FrCeS2 (R-3m) / r²SCAN+rVV10 / effective density of states in the valence band at 300 K: 2.3e+21 cm⁻³ / separation of the two highest valence bands in the VBM spin channel: 1.99 eV / energy distance to the opposite-spin VBM: 2.04 eV
RbSeBr3 (P1, No. 1) / r²SCAN+rVV10 shifted to the HSE06 gap / calculated absorption onset energy minus bandgap: 0.15 eV / direct absorption edge (α = 10 μm⁻¹): 2.95 eV / 589 nm absorption coefficient due to k-conserving transitions: 0.00 per μm / ideal PCE at 0.5 μm absorber thickness (direct transitions only): 6.7 %
Cu2MnSnTe2Se2 (C2) / r²SCAN+rVV10 / Mn-projected spin moment magnitude from a calculation with spin-orbit coupling: 4.22 μB
Y4GeTe3 (I4/mmm, No. 139) / r²SCAN+rVV10 / ⟨ε_2^inter⟩ (800–2500 nm): 7.3
CaSn2S4 (Pnma, No. 62) / r²SCAN+rVV10 / electron effective mass along c: 0.47 m₀ / electron effective mass along b: 0.82 m₀ / a-axis electron effective mass: 2.1 m₀
tetragonal Mo5Si3(110)/orthorhombic BaMgF4(010) interface / r²SCAN+rVV10 / shortest distance across the interface: 2.17 Å / interface dipole barrier: 1.26 eV
Co2Fe3V(PO4)6 (P1, No. 1) / HSE06 / calculated minimum direct band gap: 2.12 eV
Y2ZrCo2 (Immm) / r2SCAN / atomic volume: 20.7 A^3/atom
Hg2As3P (P212121, No. 19) / HSE06 / calculated electronic band gap: 0.84 eV
CaPd5Ge2 (Immm, No. 71) / r2SCAN / hyperbolic window width: 0.00 eV / ⟨ε_2^inter⟩ (800–2500 nm): 36
Sr2AuP (R-3m) / PBEsol / lowest ω_opt(Γ) (< 0 if imaginary): 67.00 cm-1 / lattice thermal conductivity at 300 K, averaged over x, y and z: 1.169 W/m-K / phonon thermal conductivity perpendicular to the c-axis at 300 K: 1.238 W/m-K / lattice thermal conductivity parallel to c (300 K): 1.030 W/m-K / mean phonon thermal conductivity κ_ph at 300 K, excluding phonon-isotope scattering: 1.169 W/m-K
CuSe2 (Pa-3, No. 205) / r2SCAN / bulk modulus B_0: 72 GPa
α-Zn3(PO4)2, electrons in the conduction band / r²SCAN + spin-orbit coupling / Seebeck coefficient α for a doping density of 1e+18/cm³ at 900 K: -535 uV/K / Seebeck coefficient α for a doping density of 1e+19/cm³ at 900 K: -339 uV/K / Seebeck coefficient α for a doping density of 1e+20/cm³ at 900 K: -156 uV/K
Hf6PdGe2 (P-62m, No. 189) / r2SCAN / hyperbolic window width: 0.00 eV / ⟨ε_2^inter⟩ (800–2500 nm): 34
Ra2LaPO6 (Fm-3m, No. 225) / SOGGA / static dielectric constant κ: 21.0
MnFe5PtCo (Amm2, No. 38) / PET-OMat-S (machine-learned potential) / atomic volume: 12.4 A^3/atom
Ba4PI2Br (P2/m, No. 10) / r²SCAN+rVV10 / volume-normalised absorption cross-section of a small spherical particle in water over 400–700 nm: 10 μm²/μm³ / volume-normalised absorption cross-section of a small spherical particle in water over 700–1350 nm: 33 μm²/μm³
SnS (P-1), holes / HSE06 + spin-orbit coupling / Seebeck coefficient α for a doping density of 1e+18/cm³ at 300 K: 414 uV/K / Seebeck coefficient α for a doping density of 1e+19/cm³ at 300 K: 227 uV/K / Seebeck coefficient α for a doping density of 1e+20/cm³ at 300 K: 93 uV/K / Seebeck coefficient α for a doping density of 1e+21/cm³ at 300 K: 21 uV/K
2D heterostructure WSe2/HfS3 / HSE06 with r²SCAN's spin-orbit shift / calculated E_g(HfS3): 1.94 eV / calculated E_g(WSe2): 1.72 eV
amorphous Ge18.7Ti14.7O66.7 / r²SCAN+rVV10 (remark: a learned potential made the glass; this method failed its lab check; its conductivities tend to be low) / κ_AF(600 K): 0.917 W/m-K
amorphous FeCoTa (atomic ratio Fe:Co:Ta = 76:13:11) / r2SCAN (remark: a learned potential made the glass; some cells are partly ordered) / mass density (ρ): 9.28 g cm⁻³
NiIr5 (Pmmn, No. 59) / r2SCAN / partial DOS of Ni 3d states at E_F per eV and Ni atom: 1.20 / partial DOS of Ir 5d states at E_F per eV and Ir atom: 1.10
ZrRuPdIn (F-43m, No. 216) / r2SCAN (remark: elastically unstable) / elastic tensor component C11: 139 GPa / elastic tensor component C12: 187 GPa / elastic tensor component C44: 76.5 GPa
Cu3Ag (P21/m, No. 11) / r2SCAN / distance between nearest copper atoms: 2.45 Å / closest Cu–Ag contact distance: 2.63 Å